Computed values

PPtRu2Si (space group #156)
functional: DFT (r2SCAN)
total spin moment per formula unit: 0.00 μB

IrMgO4 (space group #14)
functional: DFT (r2SCAN)
total spin moment per formula unit: 0.00 μB